Calculated properties

- Ba$_{3}$ZrTi$_{2}$O$_{9}$ (P4mm): SevenNet-l3i5 (machine-learned potential) unit-cell volume 210.2 Å³, number of atoms in the cell 15
- Ba$_{2}$Cu$_{2}$Cd$_{2}$O$_{5}$ (C2/m): GGA-PBEsol volume of the conventional unit cell 327.6 Å³, number of atoms in the cell 22
- K2AgF5 (P4/mmm): PET-MAD-S 1.6 (machine-learned potential) volume of the unit cell 142.7 Å³, number of atoms in the cell 8
- Ba7Sn3O2 (Cmmm): r²SCAN unit-cell volume 804.5 Å³, number of atoms in the cell 24, volume per atom 33.52 Å³
- bismuth oxytelluride (I4/mmm): PBE+D3(BJ) unit cell volume 204.3 Å³, number of formula units Z 2
- NaTaS$_{2}$ (P6$_{3}$/mmc): r²SCAN unit cell volume 141.8 Å³, number of formula units Z 2, volume per atom 17.72 Å³
- Fe2P-type Pt$_{2}$Ge: r²SCAN cell volume V 139.3 Å³, number of formula units Z 3
- indium(II) sulfide (P6$_{3}$/mmc): HSE06+D3 volume of the conventional unit cell (8 atoms) 203.4 Å³
- coloradoite (mercury(II) telluride): PET-OMAD-S (machine-learned potential) volume of the unit cell (8 atoms) 277.3 Å³
- KNaNiF$_{6}$ (F$\bar{4}$3m): r²SCAN unit cell volume 470.3 Å³, number of atoms in the cell 36
- Mg2IrBi (P4/mmm, tetragonal): r²SCAN cell volume V (Z = 1) 82.24 Å³, volume per atom 20.56 Å³
- In$_{3}$AsSb$_{2}$ (I$\bar{4}$m2): GGA-PBEsol unit-cell volume (12 atoms) 389.5 Å³, volume per atom 32.46 Å³
- ZnIn$_{2}$TiO$_{6}$ (R3): SCAN+rVV10 unit-cell volume (hexagonal axes, Z = 3) 343.7 Å³, volume per atom 11.46 Å³
- Li$_{5}$PSe (P4/mmm): OFR2 cell volume (7 atoms) 103.0 Å³
- PtAu$_{2}$ (P$\bar{3}$m1): HSE cell volume V (Z = 1) 49.89 Å³
- AgPtCu (P4/nmm): HSE cell volume (Z = 2) 88.76 Å³, volume per atom 14.79 Å³
- Nb4MoGe3 (I4/mcm): r2SCAN+SOC volume of the conventional unit cell 521.6 Å³, number of atoms in the cell 32
- Bi$_{2}$Sb$_{2}$Se$_{3}$Te$_{3}$ (Cm): GGA-PBE cell volume V (20 atoms) 663.0 Å³
- SiNiGe (P6$_{3}$/mmc): PET-OMat-S (machine-learned potential) cell volume V (Z = 2) 85.61 Å³, volume per atom 14.27 Å³
- AlBP$_{2}$ (P$\bar{3}$m1): PBE+D3(BJ) volume of the conventional unit cell 113.8 Å³, number of formula units Z 2
- WMoSe2Te2 (Cm): MACE-MPA-0+D3(BJ) (machine-learned potential) conventional cell volume 272.8 Å³, number of formula units Z 2
- GaAl$_{4}$N$_{2}$As$_{3}$ (I$\bar{4}$m2): HSE cell volume 336.6 Å³, number of atoms in the cell 20
- IrRu$_{3}$ (Imm2): SevenNet-0 (machine-learned potential) unit cell volume 112.6 Å³, number of atoms in the cell 8
- Pd$_{5}$GaP (P4/mmm): GGA-PBEsol conventional cell volume 101.2 Å³, number of atoms in the cell 7
- ordered Ba$_{0.25}$Ca$_{0.75}$S (Cmmm): r²SCAN cell volume V 410.2 Å³, number of atoms in the cell 16
- Ti3RuZn2 (P4/mmm): GGA-PBEsol unit cell volume 87.80 Å³, number of atoms in the cell 6
- La$_{2}$Cu$_{2}$O$_{5}$ (P4$_{2}$/m): MACE-MPA-0 (machine-learned potential) cell volume V (Z = 2) 249.2 Å³, volume per atom 13.84 Å³
- HfZr$_{2}$B$_{2}$ (C2/m): vdW-DF3-opt1 unit cell volume (Z = 2) 165.9 Å³
- ordered Hf$_{0.5}$Zr$_{0.5}$Re$_{2}$ (F$\bar{4}$3m): mBEEF cell volume (24 atoms) 398.9 Å³
- Na$_{2}$WF$_{4}$Cl$_{2}$ (P4/mmm): GGA-PBE cell volume (Z = 1) 199.1 Å³, volume per atom 22.12 Å³
- Mg$_{2}$Cd$_{2}$Zn$_{2}$TeSe$_{5}$ (Pm): r²SCAN unit-cell volume 324.2 Å³, number of formula units Z 1, volume per atom 27.02 Å³
- BaSrNH (P63mc): DFT-LDA unit-cell volume (8 atoms) 163.3 Å³